Computed values

Within r2SCAN+rVV10, non-crystalline zirconium tantalum silicon oxide (Ta/(Zr+Ta+Si) = 0.09, Si/(Zr+Ta+Si) = 0.06) (remark: a learned potential made the glass) is found to have a minimum thermal conductivity κ_min at 300 K from the Cahill model of 1.1 W/mK, a high-temperature limit of the Cahill-Pohl minimum thermal conductivity of 1.2 W/mK, a longitudinal acoustic velocity of 5.83 km/s and a transverse sound velocity vt of 3.06 km/s.

Within r2SCAN+rVV10, non-crystalline Ge–Te–Se (23 at.% Ge, 9 at.% Te and 68 at.% Se) (remark: a learned potential made the glass; its conductivities tend to be high) is found to have a minimum thermal conductivity κ_min at 300 K from the Cahill model of 0.24 W/mK, a high-temperature limit of the Cahill-Pohl minimum thermal conductivity of 0.24 W/mK, a longitudinal acoustic velocity of 2.06 km/s and a transverse sound velocity vt of 1.12 km/s.

non-crystalline SnInWZnOx (Sn:In:W:Zn = 52:20:18:10) was studied in r2SCAN+rVV10 (remark: a learned potential made the glass), where its minimum thermal conductivity κ_min at 300 K from the Cahill model equals 0.82 W/mK, its high-temperature limit of the Cahill-Pohl minimum thermal conductivity equals 0.89 W/mK, its longitudinal acoustic velocity equals 4.36 km/s and its transverse sound velocity vt equals 2.31 km/s.

Within r2SCAN+rVV10, non-crystalline Nb2O5/Li2O-doped TeO2 (15 mol% Nb2O5 and 5 mol% Li2O) (remark: a learned potential made the glass) is found to have a minimum thermal conductivity κ_min at 300 K from the Cahill model of 0.61 W/mK, a high-temperature limit of the Cahill-Pohl minimum thermal conductivity of 0.64 W/mK, a longitudinal acoustic velocity of 3.29 km/s and a transverse sound velocity vt of 1.88 km/s.

Within r2SCAN+rVV10, non-crystalline Ge–Te–Se (26 at.% Ge, 40 at.% Te and 34 at.% Se) (remark: a learned potential made the glass; its conductivities tend to be high) is found to have a minimum thermal conductivity κ_min at 300 K from the Cahill model of 0.24 W/mK, a high-temperature limit of the Cahill-Pohl minimum thermal conductivity of 0.24 W/mK, a longitudinal acoustic velocity of 2.15 km/s and a transverse sound velocity vt of 1.17 km/s.

Within r2SCAN+rVV10, non-crystalline Ge–Si–Te (43 at.% Ge, 19 at.% Si and 38 at.% Te) (remark: a learned potential made the glass; its conductivities tend to be high) is found to have a minimum thermal conductivity κ_min at 300 K from the Cahill model of 0.40 W/mK, a high-temperature limit of the Cahill-Pohl minimum thermal conductivity of 0.41 W/mK, a longitudinal acoustic velocity of 3.21 km/s and a transverse sound velocity vt of 1.85 km/s.

amorphous Sb50Ga13Si7S30 was studied in r2SCAN+rVV10 (remark: a learned potential made the glass; the alloy has partly unmixed; its conductivities tend to be high), where its minimum thermal conductivity κ_min at 300 K from the Cahill model equals 0.36 W/mK, its high-temperature limit of the Cahill-Pohl minimum thermal conductivity equals 0.37 W/mK, its longitudinal acoustic velocity equals 2.95 km/s and its transverse sound velocity vt equals 1.65 km/s.

amorphous Si40Se60 was studied in r2SCAN+rVV10 (remark: a learned potential made the glass; its conductivities tend to be high), where its minimum thermal conductivity κ_min at 300 K from the Cahill model equals 0.31 W/mK, its high-temperature limit of the Cahill-Pohl minimum thermal conductivity equals 0.32 W/mK, its longitudinal acoustic velocity equals 2.62 km/s and its transverse sound velocity vt equals 1.48 km/s.

Within r2SCAN+rVV10, amorphous In47Ga30Sn23 oxide (remark: a learned potential made the glass) is found to have a minimum thermal conductivity κ_min at 300 K from the Cahill model of 0.96 W/mK, a high-temperature limit of the Cahill-Pohl minimum thermal conductivity of 1.1 W/mK, a longitudinal acoustic velocity of 5.20 km/s and a transverse sound velocity vt of 2.67 km/s.

Within r2SCAN+rVV10, amorphous Si70C17B13 at 2.314 g/cm³ (remark: a learned potential made the glass) is found to have a minimum thermal conductivity κ_min at 300 K from the Cahill model of 1.2 W/mK, a high-temperature limit of the Cahill-Pohl minimum thermal conductivity of 1.5 W/mK, a longitudinal acoustic velocity of 8.16 km/s and a transverse sound velocity vt of 4.89 km/s.

Within r2SCAN+rVV10, non-crystalline HfMgOx (Hf:Mg = 75:25) (remark: a learned potential made the glass) is found to have a minimum thermal conductivity κ_min at 300 K from the Cahill model of 0.95 W/mK, a high-temperature limit of the Cahill-Pohl minimum thermal conductivity of 1.1 W/mK, a longitudinal acoustic velocity of 4.91 km/s and a transverse sound velocity vt of 2.56 km/s.

non-crystalline TaGaTiOx (Ta:Ga:Ti = 52:26:22) was studied in r2SCAN+rVV10 (remark: a learned potential made the glass), where its minimum thermal conductivity κ_min at 300 K from the Cahill model equals 0.84 W/mK, its high-temperature limit of the Cahill-Pohl minimum thermal conductivity equals 0.91 W/mK, its longitudinal acoustic velocity equals 4.31 km/s and its transverse sound velocity vt equals 2.38 km/s.

non-crystalline Ge–Se–S (47 at.% Ge, 21 at.% Se and 32 at.% S) was studied in r2SCAN+rVV10 (remark: a learned potential made the glass; its conductivities tend to be high), where its minimum thermal conductivity κ_min at 300 K from the Cahill model equals 0.40 W/mK, its high-temperature limit of the Cahill-Pohl minimum thermal conductivity equals 0.41 W/mK, its longitudinal acoustic velocity equals 2.97 km/s and its transverse sound velocity vt equals 1.67 km/s.

Within r2SCAN+rVV10, non-crystalline (In0.74Ga0.26)2O3 (remark: a learned potential made the glass) is found to have a minimum thermal conductivity κ_min at 300 K from the Cahill model of 0.90 W/mK, a high-temperature limit of the Cahill-Pohl minimum thermal conductivity of 1.0 W/mK, a longitudinal acoustic velocity of 4.90 km/s and a transverse sound velocity vt of 2.53 km/s.

an amorphous solid of 0.2% H, 33.2% N, 66.6% Si by atoms, at 2.9 g/cm³ was studied in r2SCAN+rVV10 (remark: a learned potential made the glass), where its minimum thermal conductivity κ_min at 300 K from the Cahill model equals 1.4 W/mK, its high-temperature limit of the Cahill-Pohl minimum thermal conductivity equals 1.8 W/mK, its longitudinal acoustic velocity equals 8.87 km/s and its transverse sound velocity vt equals 4.90 km/s.

Within r2SCAN+rVV10, non-crystalline Si3B2 (density 2.215 g/cm³) (remark: a learned potential made the glass) is found to have a minimum thermal conductivity κ_min at 300 K from the Cahill model of 1.3 W/mK, a high-temperature limit of the Cahill-Pohl minimum thermal conductivity of 1.6 W/mK, a longitudinal acoustic velocity of 8.32 km/s and a transverse sound velocity vt of 5.04 km/s.

amorphous In78Zn13Sn9 oxide was studied in r2SCAN+rVV10 (remark: a learned potential made the glass), where its minimum thermal conductivity κ_min at 300 K from the Cahill model equals 0.90 W/mK, its high-temperature limit of the Cahill-Pohl minimum thermal conductivity equals 1.0 W/mK, its longitudinal acoustic velocity equals 5.02 km/s and its transverse sound velocity vt equals 2.49 km/s.

amorphous Si53C47 at 2.259 g/cm³ was studied in r2SCAN+rVV10 (remark: a learned potential made the glass), where its minimum thermal conductivity κ_min at 300 K from the Cahill model equals 1.4 W/mK, its high-temperature limit of the Cahill-Pohl minimum thermal conductivity equals 1.8 W/mK, its longitudinal acoustic velocity equals 8.76 km/s and its transverse sound velocity vt equals 5.65 km/s.

Within r2SCAN+rVV10, non-crystalline Hf-La-Zr-O-N (cation ratio Hf:La:Zr = 50:39:11, N/(N+O) = 0.13) (remark: a learned potential made the glass) is found to have a minimum thermal conductivity κ_min at 300 K from the Cahill model of 0.82 W/mK, a high-temperature limit of the Cahill-Pohl minimum thermal conductivity of 0.89 W/mK, a longitudinal acoustic velocity of 4.65 km/s and a transverse sound velocity vt of 2.39 km/s.

amorphous As37Se46Te17 was studied in r2SCAN+rVV10 (remark: a learned potential made the glass; its conductivities tend to be high), where its minimum thermal conductivity κ_min at 300 K from the Cahill model equals 0.25 W/mK, its high-temperature limit of the Cahill-Pohl minimum thermal conductivity equals 0.25 W/mK, its longitudinal acoustic velocity equals 2.16 km/s and its transverse sound velocity vt equals 1.14 km/s.

non-crystalline HfSiSrOx (Hf:Si:Sr = 52:32:16) was studied in r2SCAN+rVV10 (remark: a learned potential made the glass), where its minimum thermal conductivity κ_min at 300 K from the Cahill model equals 0.81 W/mK, its high-temperature limit of the Cahill-Pohl minimum thermal conductivity equals 0.88 W/mK, its longitudinal acoustic velocity equals 4.37 km/s and its transverse sound velocity vt equals 2.39 km/s.

non-crystalline ZnGaInWOx (Zn:Ga:In:W = 46:23:17:14) was studied in r2SCAN+rVV10 (remark: a learned potential made the glass), where its minimum thermal conductivity κ_min at 300 K from the Cahill model equals 0.83 W/mK, its high-temperature limit of the Cahill-Pohl minimum thermal conductivity equals 0.90 W/mK, its longitudinal acoustic velocity equals 4.30 km/s and its transverse sound velocity vt equals 2.26 km/s.

non-crystalline SnAlWOx (Sn:Al:W = 59:22:19) was studied in r2SCAN+rVV10 (remark: a learned potential made the glass), where its minimum thermal conductivity κ_min at 300 K from the Cahill model equals 0.92 W/mK, its high-temperature limit of the Cahill-Pohl minimum thermal conductivity equals 1.0 W/mK, its longitudinal acoustic velocity equals 4.87 km/s and its transverse sound velocity vt equals 2.61 km/s.

non-crystalline In–Te–Se–S (12 at.% In, 71 at.% Te, 6 at.% Se and 11 at.% S) was studied in r2SCAN+rVV10 (remark: a learned potential made the glass; the alloy has partly unmixed; its conductivities tend to be high), where its minimum thermal conductivity κ_min at 300 K from the Cahill model equals 0.25 W/mK, its high-temperature limit of the Cahill-Pohl minimum thermal conductivity equals 0.26 W/mK, its longitudinal acoustic velocity equals 2.32 km/s and its transverse sound velocity vt equals 1.24 km/s.